Within r2SCAN+U shifted to the HSE06 gap, G-type Ce2Si2O7 is found to have an energy at which direct absorption first reaches 1 per micrometre of 4.72 eV, a calculated blueshift of the absorption onset from the bandgap of 0.36 eV, an energy at which direct absorption first reaches 10 per micrometre of 8.07 eV, a coefficient of direct absorption for 589 nm light of 0.00 per μm and an ideal solar cell efficiency for a 0.5 μm thick absorber with direct absorption only of 0.0 %. Within r2SCAN+rVV10 shifted to the HSE06 gap, C6H4N2Se in P21/c is found to have an energy at which direct absorption first reaches 1 per micrometre of 4.38 eV, a calculated blueshift of the absorption onset from the bandgap of 0.09 eV, an energy at which direct absorption first reaches 10 per micrometre of 4.57 eV, a coefficient of direct absorption for 589 nm light of 0.00 per μm and an ideal solar cell efficiency for a 0.5 μm thick absorber with direct absorption only of 0.0 %.